First-principles data

When monoclinic ordered AgAlSe$_{1.5}$S$_{0.5}$ in C2 (T/K = 300) is calculated with r²SCAN, the a-axis κ$_{ph}$ within one 100 nm crystallite is 0.61 W/(m K), the lattice thermal conductivity along the b axis within a single 100 nm grain is 0.60 W/(m K) and the lattice thermal conductivity κ$_L$ of an individual 100 nm crystallite along the c axis is 0.56 W/(m K). When Hf2Rh5Sn in Pbam is calculated with r²SCAN, the Rh–Sn nearest-neighbor distance is 2.67 Å and the Hf–Rh nearest-neighbor distance is 2.69 Å. When orthorhombic Al$_2$GaCuLa in Imm2 is calculated with MACE-MPA-0 (machine-learned potential), the lowest optical phonon frequency at Γ (imaginary shown as negative) is 83.40 1/cm. When tetragonal Ga$_5$RuCo$_4$ in P4/mmm is calculated with r²SCAN, the 3d-projected local density of states at the Fermi level per eV per cobalt atom is 0.32, the 4d-projected local density of states at the Fermi level per eV per ruthenium atom is 0.70, the 4s-projected local density of states at the Fermi level per eV per gallium atom is 0.006 and the 4p-projected local density of states at the Fermi level per eV per gallium atom is 0.079. We ran BEEF-vdW on rhombohedral perovskite cesium germanium bromide and found that its volume per atom is 40.5 Å^3/atom. We ran r2SCAN + SOC on BaCo2Ga2 in Fddd and found that its Co orbital magnetic moment (spin quantization axis along c) is 0.079 Bohr magnetons and its orbital moment μ$_L$ of Co for spins parallel to the a axis is 0.066 Bohr magnetons. When monoclinic RuMgLa in C2/m is calculated with r²SCAN, the shear modulus μ is 25.6 GPa, the Young's modulus (Y) is 67.3 GPa, the Poisson ratio (ν) is 0.32, the crystal density is 6.31 g/cm³, the bulk modulus is 60.0 GPa and the Ranganathan–Ostoja-Starzewski anisotropy index is 0.54. When orthorhombic PtPdTe$_2$ in Pmmm is calculated with r²SCAN, the ΔH$_f$ is -0.31 eV per atom. When Ca2YIn in P4mm is calculated with r²SCAN (remark: metallic, and in good metals electrons carry most of the heat), the K/μ is 1.66, the longitudinal sound velocity is 3.89 km s⁻¹, the transverse acoustic velocity is 2.25 km s⁻¹, the mean sound velocity v$_m$ is 2.50 km s⁻¹, the Θ$_D$ is 230 K and the κ$_L$,min is 0.45 W/(m K). When trigonal PaLiNaBr$_6$ in P$\bar{3}$1c is calculated with r2SCAN+rVV10, the calculated energy band gap is 1.27 eV. When cubic BP (111)B on top of hexagonal InN (11$\bar{2}$0) is calculated with r2SCAN+rVV10, the work of interfacial separation is 2.22 J m⁻², the shortest distance across the interface is 1.34 Å and the dipole potential step across the interface is 0.261 eV. When orthorhombic NiPTe in Pbcn is calculated with r2SCAN+rVV10, the 5p-projected electron count per Te site in the occupied bands is 4.2 and the centroid of the occupied Te 5p PDOS (E$_F$ = 0) is -4.03 eV. We ran r²SCAN on monoclinic AlSrSiN$_3$ in P2$_1$ and found that its root-mean-square displacement of Sr along one axis at 0 K is 0.039 Å, its root-mean-square displacement of Al along one axis at 0 K is 0.041 Å, its root-mean-square displacement of Si along one axis at 0 K is 0.038 Å and its root-mean-square displacement of N along one axis at 0 K is 0.052 Å. When chalcopyrite AgAlS2 in I-42d is calculated with a model fitted to full electron-phonon transport (PBEsol, on bands fitted to HSE06's), the highest direction-averaged electron power factor (PF), modelled by a fit to full matrix elements is 4.8 μW/(cm K²). We ran r²SCAN on trigonal Pd$_2$PTe$_3$ in P$\bar{3}$m1 (in the Pd$_2$AsTe$_3$ lattice) and found that its bulk modulus B$_0$ is 46 GPa. When orthorhombic ZnIr$_2$B in Cmcm is calculated with r²SCAN, the unscreened Drude ħω_p is 5.65 eV, the unscreened plasma energy (minimum over polarisation directions) is 4.73 eV, the first (lowest) plasmon energy is 23.64 eV, the solar absorptance α$_s$ (opaque) is 45 %, the visible light transmittance of a 10 nm film is 29 % and the bandwidth of hyperbolic dispersion is 0.00 eV. We ran optB88-vdW on rhombohedral ordered ScSe$_{0.5}$S$_{0.5}$ in R3m and found that its N(E) within ~0.2 eV of E$_F$ is 0.238 states/eV per atom and its Fermi-surface average of v$_F$ is 2.624 10⁵ m/s. When tetragonal IrNb$_2$Ti$_2$ in I4/mmm is calculated with r²SCAN, the 3d-projected electron count per Ti site in the occupied bands is 2.8, the centroid of the occupied Ti 3d PDOS (E$_F$ = 0) is -1.87 eV, the 4d-projected electron count per Nb site in the occupied bands is 4.4, the centroid of the occupied Nb 4d PDOS (E$_F$ = 0) is -1.70 eV, the 5d-projected electron count per Ir site in the occupied bands is 8.0 and the centroid of the occupied Ir 5d PDOS (E$_F$ = 0) is -3.48 eV. We ran r²SCAN on cubic Au$_3$NaO$_4$ in Pm$\bar{3}$n and found that its crystal density is 10.82 g/cm³, its energy above the convex hull of competing phases is 32 meV per atom, its cohesive energy is 3.32 eV per atom and its density of states at the Fermi energy is 0.33 per eV per atom. We ran r²SCAN on KTbO2 in R-3m and found that its mean Bader atomic volume of potassium is 18.6 Å3, its mean Bader atomic volume of terbium is 14.3 Å3 and its mean Bader atomic volume of oxygen is 16.0 Å3. We ran r²SCAN on orthorhombic Zn$_6$TiZr$_5$ in Cmmm and found that its net magnetic moment μ is 0.00 μB/atom. We ran r²SCAN on ZrIn in Cmcm and found that its net magnetic moment μ is 0.00 μB/atom. We ran r²SCAN on rhombohedral AuCuPd$_2$Sc$_4$ in R$\bar{3}$m and found that its ε$_2$^inter(0.5 eV) is 41, its ε$_2$^inter(0.75 eV) is 16, its ε$_2$^inter(1 eV) is 8.9, its ε$_2$^inter(1.25 eV) is 6.5, its ε$_2$^inter(1.5 eV) is 7.0 and its ε$_2$^inter(2 eV) is 4.8. When electron carriers in monoclinic Nb$_2$P$_4$O$_{15}$ in P2$_1$ is calculated with r2SCAN + SOC (remark: The electrons are so heavy that they may hop rather than move in bands, which the calculation assumes), the Seebeck coefficient (1e+18 cm⁻³ doping, 300 K) is -666 μV/K, the Seebeck coefficient (1e+19 cm⁻³ doping, 300 K) is -468 μV/K, the Seebeck coefficient (1e+20 cm⁻³ doping, 300 K) is -269 μV/K and the Seebeck coefficient (1e+21 cm⁻³ doping, 300 K) is -68 μV/K.